Within r²SCAN, Eu2MgH6 (space group P-3m1) is found to have a hole effective mass mh* in the (001) plane of 2.9 m_e and a hole effective mass along the c axis of 0.57 m_e.